Simulation summary

Crystal; Space group; Functional; Result
CoNiCu4; Cm; PBEsol; "unit cell volume 132.0 Å³; number of atoms in the cell 12"
VIr2Ni2; C2/m; HSE06; cell volume (10 atoms) 123.5 Å³
Ni3Sn3Sb; Cm; SevenNet-0 (machine-learned potential); "unit cell volume 256.7 Å³; number of atoms in the cell 14"
α-NaHg; -; PBE; unit cell volume (Z = 8) 425.9 Å³